First-principles data

crystal & symmetry & system & method & remark & result \\
\hline
Sm$_2$Mo$_4$O$_{15}$ & P$\bar{1}$ & - & DFT-r2SCAN & 4f levels left out & energy above the ground-state hull 0.0 meV atom⁻¹; crystallographic density D$_x$ 4.74 g/cm³ \\
BiBeF$_5$ & C2/c & - & DFT-r2SCAN & - & E(VB) − E(VB−1) 1.25 eV \\
BaScS$_2$F & P4/mmm & - & r2SCAN + spin-orbit coupling & - & energy separation of the spin-split valence bands 0.00 meV; valence-band spin-splitting coefficient α 0.00 eV Å; conduction-band spin splitting 0.00 meV; linear spin-splitting coefficient of the conduction band 0.00 eV Å \\
P63/mmc PtSb(10-10) on R-3c AlF3(11-20) & - & - & r2SCAN+rVV10 with HSE06 band edges & this method failed a lab check: a barrier's change between two metals on one substrate & E$_c$ − E$_F$ at the interface 2.90 eV; E$_F$ − E$_v$ at the interface 7.84 eV \\
α-Cu(H$_2$PO$_2$)$_2$ & - & - & r2SCAN+rVV10 & - & hole mass m$_h$ along the layers 5.0 m0; hole DOS effective mass 9.8 m0; N$_v$ at 300 K 7.7e+20 cm^-3; splitting between the top valence band and the next same-spin band 0.00 eV; absolute VBM↑–VBM↓ separation 0.03 eV \\
NiC$_4$N$_6$ & P4$_2$/mnm & - & DFT-r2SCAN & - & effective hole mass parallel to the ab plane 4.7 m0; c-axis hole mass m$_h$,c 1.6 m0 \\
La impurity at the Ni site of the NiSi(001)/Si(001) heterointerface & - & impurity sheet density 1.12×10¹⁴ cm⁻² & DFT-HSE06 & another sort of site lies lower; the contact is strongly strained; an idealized interface; the same calculation in r2SCAN failed its lab check & E$_{seg}$ (relative to bulk NiSi) -4.37 eV \\
Pb2P3O10 & Cm & - & DFT-r2SCAN & - & imaginary dielectric function ε$_2$ (interband only) at 3 eV 0.69; imaginary dielectric function ε$_2$ (interband only) at 5 eV 0.09 \\
In$_4$GaP$_4$Bi & Imm2 & - & PET-OMat-S (machine-learned potential) & - & volume 27.6 Å^3/atom \\
Al$_5$P$_2$AsN$_2$ & I$\bar{4}$m2 & P = 6 GPa & r2SCAN+D4 & - & volume 15.2 Å^3/atom \\
Mn$_2$Ge & I4/mmm & - & DFT-r2SCAN & - & average Bader charge of Mn 0.47 e; average Bader charge of Ge -0.95 e \\
W$_2$AlSi$_3$ & P4mm & - & DFT-r2SCAN & - & principal component of the electric field gradient at the aluminum site -1.75 ×10²¹ V/m²; electric field gradient asymmetry η at the aluminum nucleus 0.00; magnitude of e²qQ/h at the Al site 6.21 MHz; highest Al NQR frequency 1.86 MHz \\
CaNi$_2$As$_2$(101) & I4/mmm & terminated by As over Ni & DFT-r2SCAN & - & Δz of surface As (positive away from the slab center) 0.10 angstrom \\
CaBi$_2$O$_4$ & C2/m & hole carriers & r2SCAN + spin-orbit coupling & - & Seebeck coefficient α for a doping density of 1e+18/cm³ at 600 K 804 μV/K; Seebeck coefficient α for a doping density of 1e+19/cm³ at 600 K 605 μV/K; Seebeck coefficient α for a doping density of 1e+20/cm³ at 600 K 408 μV/K; Seebeck coefficient α for a doping density of 1e+21/cm³ at 600 K 216 μV/K \\
K$_2$PtBr$_4$ & P4/mmm & - & r2SCAN + spin-orbit coupling & The undoped crystal's own electrons and holes change the coefficient by 10 μV/K or more up to 10¹⁸ per cm³ at 900 K, and the second set's often at heavier doping and lower temperature too. Those values hang on the gap, and on giving electrons and holes the same relaxation time. r2SCAN usually makes a gap too narrow. HSE06 gives these bands a gap of 2.53 eV & undoped Seebeck coefficient at 900 K in the density-of-states scattering model -836 μV/K \\
Lu2MgS4 & Fd-3m & - & DFT-r2SCAN & - & stiffness coefficient c$_{11}$ 97.1 GPa; stiffness coefficient c$_{12}$ 57.2 GPa; stiffness coefficient c$_{44}$ 36.9 GPa \\
PtSiO$_4$ & I4$_1$md & - & DFT-HSE06 & - & magnetic moment per atom 0.00 μB/atom \\
GaAs & - & indium–lithium defect pair ($\mathrm{In_{Ga}}$–$\mathrm{Li_{i}}$) & DFT-HSE06 & - & net spin moment at charge +1 0 Bohr magnetons \\
Rb$_3$Na$_2$ScF$_9$ & P$\bar{3}$m1 & - & DFT-r2SCAN & - & Rb 4p electron count per atom (filled states) 6.0; mean energy of the filled rubidium 4p states measured from the Fermi level -6.92 eV; Sc 3d electron count per atom (filled states) 1.1; mean energy of the filled scandium 3d states measured from the Fermi level -1.84 eV; F 2p electron count per atom (filled states) 5.7; mean energy of the filled fluorine 2p states measured from the Fermi level -1.15 eV \\
BaAgZnSn2 & I-4m2 & - & DFT-r2SCAN & - & principal component of the electric field gradient at the zinc site -2.23 ×10²¹ V/m²; electric field gradient asymmetry η at the zinc nucleus 0.00; magnitude of e²qQ/h at the Zn site 6.58 MHz; highest Zn NQR frequency 1.97 MHz; principal component of the electric field gradient at the tin site 8.76 ×10²¹ V/m²; electric field gradient asymmetry η at the tin nucleus 0.47 \\
SrPt4P6 & C2/c & - & HSE06 + spin-orbit coupling & - & electrical conductivity per relaxation time σ/τ of the undoped material at 600 K 0.0027 ×10¹⁸ per Ω m s; electrical conductivity per relaxation time σ/τ of the undoped material at 900 K 0.073 ×10¹⁸ per Ω m s \\
LaTh$_4$As$_5$ & C2/m & - & DFT-r2SCAN & - & volume 27.6 Å^3/atom \\
Ti$_3$CuZn$_2$ & P4/mmm & - & DFT-r2SCAN & - & magnetic moment per atom 0.00 μB/atom \\
ScRhO3 & P21/c & - & DFT-r2SCAN & - & shear modulus μ 79.0 GPa; tensile modulus 211 GPa; Poisson's coefficient ν 0.34; crystallographic density D$_x$ 6.22 g/cm³; B 211 GPa; Ranganathan–Ostoja-Starzewski anisotropy index 0.41 \\
Hg$_2$CdS$_3$(13$\bar{3}$) & Cc & terminated by Hg$_2$CdS$_3$ over Hg$_2$CdS$_3$ & r2SCAN+rVV10 & - & average surface energy 0.44 J/m^2; mean surface stress (f$_{xx}$ + f$_{yy}$)/2 (tension positive) 0.2 N/m \\
Nb4C2SeSTe2 & Cm & (100) biaxial strain, ε = +1% & rVV10 & - & min. optical phonon freq. at Γ (imag. as negative) 87.89 cm⁻¹ \\
MoRh & P4/mmm & - & optB88-vdW & - & min. optical phonon freq. at Γ (imag. as negative) 140.3 cm⁻¹ \\
NiPd$_4$Zn$_3$ & P4/mmm & - & r2SCAN + spin-orbit coupling & - & total spin magnetisation (μ₀M_spin) 0.08 T \\
a-SiO$_2$/largely crystalline HfO$_2$ with a layer of (Gd,In)O$_x$, Gd:In = 75:25 & - & - & DFT-r2SCAN & a learned potential made the glass & threshold voltage shift -0.324 V; thickness increase 2.597 angstrom; relative energy per cation (crystalline oxide = 0) -0.034 eV \\
CaTl$_2$Se$_2$O$_8$ & R$\bar{3}$m & - & DFT-PBEsol & - & min. optical phonon freq. at Γ (imag. as negative) -67.31 cm⁻¹; average high-frequency dielectric constant 3.933; orientationally averaged refractive index in the long-wavelength limit 1.983; linear birefringence (e-ray index minus o-ray index) 0.072 \\
AcBr$_2$I & Cmcm & under uniaxial strain of +3% in the [010] direction & DFT-r2SCAN & - & min. optical phonon freq. at Γ (imag. as negative) 39.54 cm⁻¹; average high-frequency dielectric constant 4.187; orientationally averaged refractive index in the long-wavelength limit 2.046 \\
EuZn2Sn2 & P4/nmm & - & DFT-r2SCAN & - & E$_{form}$ -0.40 eV/atom \\